Computed values

Task: estimate the PBE result for HfZrTi2S8 (Cmm2).
Answer: unit cell volume 516.1 Å³ and number of formula units Z 2

Q: What does SG4 give for Ti₃TaN (Pm3̄m, No. 221)?
A: The unit cell volume is 70.55 Å³, the number of formula units Z is 1 and the volume per atom is 14.11 Å³.

Task: estimate the r2SCAN+D3(BJ)-ATM result for YScN₂ (I4₁/amd, No. 141).
Answer: unit cell volume 207.6 Å³ and number of formula units Z 4

Task: estimate the revPBE result for face-centered cubic Ti.
Answer: unit cell volume (4 atoms) 70.84 Å³

Task: estimate the SevenNet-l3i5 (machine-learned potential) result for GaSb₃As₄ (P3̄m1, No. 164).
Answer: unit cell volume (Z = 1) 194.0 Å³ and volume per atom 24.26 Å³

Task: estimate the AM05 result for SrRuCuSi₂ (I4̄m2, No. 119).
Answer: unit cell volume (10 atoms) 171.4 Å³

Task: estimate the HSE06+D3 result for tetragonal Na₃PS₄.
Answer: unit cell volume (16 atoms) 315.4 Å³

Q: What does PBEsol give for Ca4Al2N (I41/amd)?
A: The unit cell volume (28 atoms) is 651.4 Å³.